Calculated properties

crystal & space group & case & functional & result \\
\hline
Tl3La3US8 & R-3m & - & r²SCAN+rVV10 & per-atom electron population of the occupied U(6d) states 2.3; per-atom electron population of the occupied U(5f) states 2.8; occupied U 5f band center relative to the valence band maximum -0.74 eV; per-atom electron population of the occupied S(3p) states 4.6; occupied S 3p band center relative to the valence band maximum -2.63 eV \\
Ca$_{2}$HfRh$_{4}$As$_{3}$ & P-4m2, #115 & - & r2SCAN & interband imaginary permittivity ε″ at 0.5 eV 52; interband imaginary permittivity ε″ at 0.75 eV 33; interband imaginary permittivity ε″ at 1 eV 20; interband imaginary permittivity ε″ at 1.25 eV 21; interband imaginary permittivity ε″ at 1.5 eV 13; interband imaginary permittivity ε″ at 2 eV 16 \\
Cu(OH)F & P21/c & - & r²SCAN+rVV10 & rms vibrational amplitude of copper along a single axis at T = 0 K 0.043 Å; rms vibrational amplitude of oxygen along a single axis at T = 0 K 0.056 Å; rms vibrational amplitude of hydrogen along a single axis at T = 0 K 0.123 Å; rms vibrational amplitude of fluorine along a single axis at T = 0 K 0.065 Å \\
SrPd$_{6}$Ga$_{4}$ & P-6m2, #187 & - & r2SCAN & interband imaginary permittivity ε″ at 0.5 eV 67; interband imaginary permittivity ε″ at 0.75 eV 53; interband imaginary permittivity ε″ at 1 eV 29; interband imaginary permittivity ε″ at 1.25 eV 34; interband imaginary permittivity ε″ at 1.5 eV 25; interband imaginary permittivity ε″ at 2 eV 15 \\
CoAl3O6 & R3 & - & Meep, on r²SCAN with the gap of HSE06 & extinction ratio of the wire grid at 193 nm 15.7 dB; transmittance of the wire-grid polariser at a wavelength of 193 nm 22 % \\
Sc$_{3}$P & Pnma, #62 & - & r2SCAN & maximum phonon frequency 334 cm-1; mean vibrational frequency 203 cm-1; Debye temperature from the first moment of the phonon density of states 390 K; largest gap in the vibrational density of states (VDOS) 25 cm-1; zero-point energy 37.8 meV/atom; constant-volume specific heat capacity at 298 K 0.552 kJ/(kg K) \\
Mg7(PO4)2(OH)8 & P21/c & - & r2SCAN & shear modulus G 56.3 GPa; modulus of elasticity 140 GPa; transverse contraction ratio 0.24; crystallographic density D$_{x}$ 2.83 g/cm^3; bulk modulus 87.2 GPa; universal anisotropy 0.35 \\
Nb$_{2}$VRh & P4/mmm, #123 & +3% biaxial strain parallel to (001) & r2SCAN & (001) out-of-plane strain -2.705 % \\
Y$_{5}$ZnIn$_{4}$ & P4/mmm, #123 & - & r2SCAN & mean atomic volume 25.7 Å^3/atom \\
Sr7Hf(BO3)6 & R-3 & O vacancy, site 18f at 0.01 0.74 0.8 & r²SCAN with HSE06 band edges & number of unpaired electrons per defect of charge +2 0.00; number of unpaired electrons per defect of charge +1 1; number of unpaired electrons per defect of charge 0 0.00; number of unpaired electrons per defect of charge -1 1 \\
GdYBr$_{6}$ & C2, #5 & - & r²SCAN+rVV10 & saturation magnetisation μ_0M_s 0.29 T \\
Ta$_{2}$HfAsP$_{2}$ & Amm2, #38 & keeping the Ta$_{2}$NbAsP$_{2}$ lattice & r²SCAN+SOC & density of states N(E) averaged over approximately E$_{F}$ ± 0.2 eV 0.571 states/eV per atom \\